{"compound": "1T-CrTe2", "method": "HSE06", "total spin moment [μB/formula unit]": 2.67}
{"compound": "beta-CrPO4", "method": "PBE", "remark": "not the ground state", "total spin moment [μB/formula unit]": 3.0}